DFT results

Crystal & Symmetry & System & Method & Remark & Result \\
\hline
Ba$_{2}$PtZrO$_{6}$ & Fm$\bar{3}$m, #225 & interstitial O (O$_\text{i}$) & r²SCAN with HSE06 band edges & further charges may be stable & acceptor ionization energy (−/0) 2.46 eV; (−/0) charge transition level below the CBM 0.85 eV; (2−/−) charge transition level above the VBM 2.65 eV; (2−/−) charge transition level below the CBM 0.66 eV \\
V & Im-3m & - & HSE06 & - & density of electronic states g(E) within roughly 0.4 eV on either side of the Fermi level 1.283 states/eV per atom \\
amorphous Al$_{0.62}$Si$_{0.3}$Ba$_{0.08}$O$_{0.908}$N$_{0.468}$ & - & - & r²SCAN+rVV10 & a learned potential made the glass; this method failed its lab check; its conductivities tend to be low & thermal conductivity at 100 K from Allen-Feldman theory 0.439 W m⁻¹ K⁻¹; thermal conductivity at 150 K from Allen-Feldman theory 0.683 W m⁻¹ K⁻¹; thermal conductivity at 200 K from Allen-Feldman theory 0.867 W m⁻¹ K⁻¹; thermal conductivity at 250 K from Allen-Feldman theory 1.00 W m⁻¹ K⁻¹; thermal conductivity at 400 K from Allen-Feldman theory 1.23 W m⁻¹ K⁻¹; thermal conductivity at 500 K from Allen-Feldman theory 1.31 W m⁻¹ K⁻¹ \\
Ag$_{4}$CuF$_{6}$ & P4/mnc, #128 & - & r²SCAN & - & E$_{hull}$ 53 meV atom⁻¹; atomisation energy per atom 3.18 eV/atom; mass density 6.72 g/cm³ \\
AgPdIrO4 & Imma & - & r²SCAN & - & electric field gradient V$_{zz}$ at Ag -7.37 ×10²¹ V/m² \\
CaC2-III & C2/m & - & r²SCAN & - & centre of the most intense infrared absorption band 252 cm^-1; intensity of the strongest IR band 354 km/mol; total intensity of the IR-active modes 1016 km/mol; maximum polar-mode LO frequency ω$_{LO}$ 417 cm^-1 \\
HgPd$_{2}$PtO$_{6}$ & Cmmm, #65 & - & r²SCAN & - & occupation n_2p per O atom 4.9; occupied O 2p band center relative to the Fermi level -4.63 eV \\
Sr$_{2}$NiCuGe$_{4}$ & Amm2, #38 & - & r²SCAN & - & elastic stiffness constant C$_{11}$ 133 GPa; elastic stiffness constant C$_{12}$ 39.1 GPa; elastic stiffness constant C$_{13}$ 59.9 GPa; elastic stiffness constant C$_{22}$ 97.9 GPa; elastic stiffness constant C$_{23}$ 48.9 GPa; elastic stiffness constant C$_{33}$ 133 GPa \\
AgCu$_{3}$F$_{6}$ & C2/m, #12 & - & r²SCAN & - & ratio of bulk to shear moduli (K/G) 5.15; speed of sound (longitudinal) 4.03 km s⁻¹; transverse acoustic velocity 1.58 km s⁻¹; Debye-averaged speed of sound 1.80 km s⁻¹; Debye temperature θ$_{D}$ 230 K; lower limit of lattice thermal conductivity 0.74 W m⁻¹ K⁻¹ \\
RbKGeSeS$_{2}$ & C2/m, #12 & - & r²SCAN+rVV10 & - & magnitude of the K quadrupole coupling constant 1.45 MHz; highest-frequency K NQR line 0.723 MHz; electric field gradient V$_{zz}$ at Ge -8.75 ×10²¹ V/m²; EFG asymmetry parameter η at the Ge site 0.78; magnitude of the Ge quadrupole coupling constant 41.4 MHz; highest-frequency Ge NQR line 6.56 MHz \\
Bi12SiO20 & I23 & holes & r²SCAN + SOC & - & Seebeck coefficient α for a doping density of 1e+18/cm³ at 900 K 769 uV/K; Seebeck coefficient α for a doping density of 1e+19/cm³ at 900 K 570 uV/K; Seebeck coefficient α for a doping density of 1e+20/cm³ at 900 K 373 uV/K; Seebeck coefficient α for a doping density of 1e+21/cm³ at 900 K 179 uV/K \\
CaSbSe$_{2}$F & P4/nmm, #129 & - & r²SCAN+rVV10 & - & N(E$_{F}$) 0.010 per eV per atom \\